When Zr4NiCu (Cmmm) is calculated with DFT-r2SCAN, the magnitude of the Cu quadrupole coupling constant is 19.4 MHz and the Cu NQR frequency ν_NQR (highest line) is 9.73 MHz.

When Co3Al2Si (P4/mmm) is calculated with DFT-r2SCAN, the distance between the nearest cobalt and silicon atoms is 2.36 angstrom and the distance between the nearest cobalt and aluminum atoms is 2.43 angstrom.